1. Al1 Ca1 Ga1 Si1 in P-3m1, #164: DFT-PBEsol shear modulus 35 GPa, Young's modulus 88 GPa
2. Cl4 Cu2 In5 O4 in Pmmn, #59: DFT-r2SCAN computed band gap 0.00 eV
3. Au1 Pb1 Sb1 in P6₃mc, #186: r²SCAN+rVV10 mean interband ε2 from 800 to 2500 nm 37
4. Fe5 Sb4(1 1 0) surface in I4/m, #87, 6.5 Å film: DFT-r2SCAN density of states within about 0.2 eV of the Fermi level 0.494 states/eV per atom, spin polarisation near the Fermi level -14.20 %, largest spin moment on one atom 2.683 μB
5. F8 Li4 Zr1 in Pnma, #62: DFT-r2SCAN elastic constant (C11) 126 GPa, elastic constant (C12) 50.8 GPa, elastic constant (C13) 34.1 GPa, elastic constant (C22) 146 GPa, elastic constant (C23) 39.7 GPa, elastic constant (C33) 107 GPa
6. SrFeF4 in I4/mcm: r²SCAN+U mean Bader basin volume (Sr) 16.0 Å³, mean Bader basin volume (Fe) 11.9 Å³, mean Bader basin volume (F) 15.0 Å³
7. Sb3 Tm5 in Pnma, #62: r²SCAN+rVV10 states at Fermi level with spin-orbit coupling 0.63 per eV per atom
8. As2 Ba2 Ca2 O1 in I4/mmm, #139, at 300 K: r²SCAN+rVV10 cubic forces at classical thermal displacements percent of harmonic 16, four phonon percent of heat carrying phonons scattering 8, tunnelling percent of conductivity 3
9. H in Pa-3, #205, at 3 GPa: HSE06+D3 (remark: doubtful: the pseudopotential, basis or grid may have caused an error) density 0.246 g/cm³ [experimental value: H2 (hcp, P63/mmc) at ambient pressure: density = 0.088 g/cm³ (4 K)]
10. As1 In1 Se3 in C2/m, #12, Se-on-In antisite, in the growth that favours it most: r²SCAN+rVV10 with HSE06 band edges formation energy with Fermi level in mid gap 0.26 eV
11. Hg2As3P in Pc: PET-OMat-S (machine-learned potential) volume 27.9 Å³ per atom
12. Si(110) on top of RuTe₂(100), lattice match 2: r²SCAN+rVV10 work of separation 1.91 J/m², shortest distance across 2.42 Å, interface dipole 0.527 eV
13. La₀.₅Y₀.₅Al₀.₂₅Sc₀.₇₅O₃/BiScO₃ heterojunction, (001) orientation, at the in-plane lattice constant of La₀.₅Y₀.₅Al₀.₂₅Sc₀.₇₅O₃: a dielectric-dependent hybrid+SOC hole barrier from the first layer into the second -0.997 eV, computed first layer's gap 6.431 eV, computed second layer's gap 3.611 eV
14. Cu2ZnGeTe3S in Cm: HSE06+SOC electron mass in the lightest direction 0.21 m_e, electron mass in the heaviest direction 0.31 m_e, electron density of states mass 0.24 m_e, effective density of conduction states at 300 K 3e+18 per cm³, hole mass 0.37 m_e, hole mass in the lightest direction 0.18 m_e
15. Cu1 Mg2 Sc1 in P4mm, #99, neutral Cu-on-Mg antisite (12-fold site), 32-atom cell: DFT-r2SCAN density of states within about 0.4 eV of the Fermi level 0.542 states/eV per atom
16. Ni2 Np1 Si2 in I4/mmm, #139: HSE12 (remark: not the ground state) computed band gap 0.00 eV
17. Sr3Au9Sn2 in Immm: DFT-r2SCAN states at Fermi level with spin-orbit coupling 0.30 per eV per atom
18. Cu1 In1 S1 Se1 in I2₁2₁2₁, #24, temperature: 300: Boltzmann equation in the hybrid HSE06 mean lattice thermal conductivity at 300 K by the Boltzmann equation in HSE06 5.74 W/(m K), lattice thermal conductivity in its worst direction at 300 K by the Boltzmann equation in HSE06 5.58 W/(m K), ratio of the best direction's lattice thermal conductivity to the worst's at 300 K by the Boltzmann equation in HSE06 1.06, mean width of the phonons, as a share of their frequency, at 300 K by the Boltzmann equation in HSE06 2.83 %, share of the lattice thermal conductivity that is tunnelling between modes at 300 K by the Boltzmann equation in HSE06 1.85 %
19. Br4 Nb1 O1 Tl1 in C2, #5: r²SCAN+rVV10 highest phonon frequency 915 cm-1, highest longitudinal phonon frequency at gamma 785 cm-1, mean phonon frequency 158 cm-1, Debye temperature of the mean phonon frequency 303 K, widest phonon gap 380 cm-1, zero point energy 29.4 meV/atom
20. YMoN3 in P21/m: r²SCAN shifted to the HSE06 gap refractive index at 589 nm (at 42° from a) 2.80, refractive index at 589 nm (along b) 2.91, refractive index at 589 nm (at 22° from c) 3.07
21. Cu1 Sc1 Si1 in P-62m, #189: DFT-r2SCAN mean phonon frequency (Sc) 224 cm-1, mean phonon frequency (Cu) 147 cm-1, mean phonon frequency (Si) 300 cm-1
22. Cs6 S4 Sc1 in P6₃mc, #186: r²SCAN+rVV10 mean Bader basin volume (Cs) 42.2 Å³, mean Bader basin volume (Sc) 11.6 Å³, mean Bader basin volume (S) 39.5 Å³
23. rhombohedral YOF in R-3m, #166, N-for-O substitution: DFT-HSE06 transition level above valence band (0/-1) 2.51 eV, transition level below conduction band (0/-1) 4.13 eV
24. ordered CdSe₀.₂S₀.₈ in P2₁, #4, carriers: electrons: HSE06 with spin-orbit coupling where it matters, at 300 K density-of-states mass of the electrons in HSE06 0.16 mₑ